1. ThTl3 [Pm-3m]: DFT-r2SCAN (remark: metallic, and in good metals electrons carry most of the heat) B/G 2.51, vl 2.83 km s⁻¹, shear wave velocity 1.44 km s⁻¹, Debye sound velocity vD 1.62 km s⁻¹, θD 159 K, minimum lattice thermal conductivity κ_min 0.35 W/m·K
2. K3ZrTa2O9 [P-3m1], neutral vacant oxygen site (Va_O) (next to 2 Ta), 30-atom host supercell, chemical potentials taken from the elemental phases: DFT-r2SCAN formation energy 0.2 eV
3. BaSr2In9 [R-3m]: DFT-r2SCAN average volume of barium atoms by Bader partitioning 30.6 Å^3, average volume of strontium atoms by Bader partitioning 22.4 Å^3, average volume of indium atoms by Bader partitioning 30.7 Å^3
4. KB4N4 [R3m]: r2SCAN+rVV10 average volume per atom 18 Å³ per atom
5. zinc blende gallium phosphide, vacancy–magnesium defect pair (Va_Ga–Mg_Ga): DFT-HSE06 (remark: Mg_Ga–v_Ga can rearrange into a lower defect; shallow levels aren't counted) minimum stable charge -4 e
6. junction between Si0.5Ge0.5 and Ge0.875Sn0.125 (substrate: Ge(001)): HSE06+SOC VBM of the first layer relative to the second layer -0.541 eV, computed energy gap of the first layer 0.668 eV
7. Cs4Na2BiAs [P-6m2]: r2SCAN+rVV10 As NQCC (absolute value) 31.5 MHz, highest NQR transition frequency for As 15.7 MHz
8. MgCd4SSe4 [R3m], on the lattice of MgZn4SSe4: vdW-DF-C09 computed band-gap energy 1.4 eV
9. C12H8Hg2I4N6 [P-1]: r2SCAN+rVV10 B/G 2.05, vl 2.22 km s⁻¹, shear wave velocity 1.21 km s⁻¹, Debye sound velocity vD 1.35 km s⁻¹, θD 162 K, minimum lattice thermal conductivity κ_min 0.42 W/m·K
10. Zr2O [P42/mnm]: DFT-r2SCAN average DOS within approximately ±0.2 eV of the Fermi level 0.472 states/eV per atom, direction-averaged ωp 3.971 eV, ab-plane unscreened plasma frequency 3.962 eV, Drude plasma frequency for light polarized along c 3.990 eV, orientationally averaged ρλ figure of merit 14.71 10⁻¹⁶ Ω m², basal-plane ρλ 14.91 10⁻¹⁶ Ω m²
11. G-lanthanum disilicate, hole transport: HSE06+SOC (remark: The holes are so heavy that they may hop rather than move in bands, which the calculation assumes) Seebeck coefficient (1e+18 cm⁻³ doping, 600 K) 799 μV K⁻¹, Seebeck coefficient (1e+19 cm⁻³ doping, 600 K) 601 μV K⁻¹, Seebeck coefficient (1e+20 cm⁻³ doping, 600 K) 403 μV K⁻¹, Seebeck coefficient (1e+21 cm⁻³ doping, 600 K) 204 μV K⁻¹
12. BaLaTi2O6 [P4/mmm]: r2SCAN+U interband part of Im ε(ω) at a photon energy of 0.5 eV 1.2, interband part of Im ε(ω) at a photon energy of 0.75 eV 0.52, interband part of Im ε(ω) at a photon energy of 1 eV 0.31, interband part of Im ε(ω) at a photon energy of 1.25 eV 0.17, interband part of Im ε(ω) at a photon energy of 1.5 eV 0.40, interband part of Im ε(ω) at a photon energy of 2 eV 0.41
13. BaBi2F12 [P-1]: r2SCAN+rVV10 band-gap shift per unit pressure -45.9 meV/GPa, computed change in band gap per unit volumetric strain 1.33 eV, computed dE_g^dir/d ln V 1.28 eV, inverse volume compressibility 29.1 GPa
14. cubic Na(110) grown on hexagonal FeSn(10-10): r2SCAN+rVV10 ideal work of separation (W_sep) 1.29 J/m^2, shortest interatomic distance across the interface 3.14 Å, work function difference (film minus the substrate) -1.38 eV
15. Y2Pd4P3 [I-4m2]: DFT-r2SCAN intrinsic resistivity at 300 K 68 μΩ·cm
16. Al2GeO5 [Cmcm]: r2SCANh, of the electrons alone, at long wavelengths optical anisotropy Δn 0.063, optical index n 1.757
17. Sc2Mg2Zn15 [R-3m]: DFT-r2SCAN DOS at EF 0.27 per eV per atom
18. Cu5NiCl12 [C2/m]: r2SCAN+U+rVV10 E_above_hull 13 meV atom⁻¹, density ρ 3.57 g/cm^3
19. BaNdGaO4 [P212121], potassium incorporated on the barium sublattice (K_Ba): r2SCAN with HSE06 band edges zero-phonon line (ZPL) for electron capture at q = 0 4.57 eV, E_rel (e⁻ capture at q = 0) 1.33 eV, ⟨ħω⟩ (e⁻ capture, initial q = 0) 49 meV, lower-bound Huang-Rhys factor for capture of an electron by the defect with charge 0 27.0, configuration-coordinate crossing-point barrier for electron capture by the 0 charge state 1.96 eV, luminescence peak if a centre of charge 0 captures an electron radiatively 3.24 eV
20. rhombohedral Pd20Te7(01-12) grown on orthorhombic MgB7(010): r2SCAN+rVV10 (remark: this method failed a lab check: work of separation) ideal work of separation (W_sep) 2.77 J/m^2
21. WSSe [R3m]: SCAN+rVV10 average volume per atom 19 Å³ per atom
22. ZrMnGe [P4/nmm]: DFT-r2SCAN plasma frequency ωp 3.57 eV, rms Fermi velocity ⟨v_F²⟩^(1/2) 4.46 ×10⁵ m/s, product of electrical resistivity ρ and carrier mean free path λ 18.6 ×10⁻¹⁶ Ω m², lowest plasma frequency ωp 2.92 eV, highest plasma frequency ωp in any direction 3.85 eV, ρ × λ (best axis) 16.1 ×10⁻¹⁶ Ω m²
23. moissanite-6H (silicon carbide), fluorine incorporated on the carbon sublattice (F_C) (site 1 of 3), 1 out of 24: DFT-HSE06 computed electronic gap between occupied and empty levels 0.000 eV
24. Ba5Hf4S13 [I4/mmm]: HSE06+SOC intrinsic thermopower at 900 K with a scattering rate proportional to the density of states -779 μV K⁻¹
25. Mg2AuCu [P4/mmm]: DFT-PBEsol minimum optical phonon frequency ω_min at the Γ point (imaginary modes negative) 45.87 cm^-1
26. GdY2N3 [P-3m1]: DFT-r2SCAN total magnetic moment per atom 1.2 μB per atom
27. Hf4ZrZn5 [P4/mmm]: DFT-r2SCAN average volume per atom 18 Å³ per atom
28. Rb2NaCrCl6 [Fm-3m]: r2SCAN+U+rVV10 rubidium electric field gradient (Vzz) 0.00 ×10²¹ V/m², sodium electric field gradient (Vzz) 0.00 ×10²¹ V/m², chromium electric field gradient (Vzz) 0.00 ×10²¹ V/m², chlorine electric field gradient (Vzz) 11.9 ×10²¹ V/m², asymmetry parameter of the electric field gradient at Cl 0.00, Cl NQCC (absolute value) 23.5 MHz
29. Cu2CoTi3S8 [R-3m]: DFT-HSE06 max abs(m) in Co atomic spheres 0.87 μB, max abs(m) in Ti atomic spheres 0.14 μB
30. copper aluminum ditelluride (CuAlTe2) [R3m], +3% [1-100] uniaxial strain: PET-OMAD-S (machine-learned potential) minimum optical phonon frequency ω_min at the Γ point (imaginary modes negative) 36.72 cm^-1
31. scandium(III) selenide (Sc2Se3) [Fddd], Se(3d) photoemission peak, reference: 2H-NbSe2, in space group 194: DFT-r2SCAN EB measured from E_VBM 53.05 eV, binding energy shift ΔEB -0.05 eV, core-level shift in the initial-state approximation -0.72 eV, screening contribution to the core-level shift 0.67 eV
32. VCo2Ga in contact with β-Ga2O3(100): r2SCAN with HSE06 band edges (remark: this method failed its lab check) electron Schottky barrier 0.51 eV, hole Schottky barrier 3.68 eV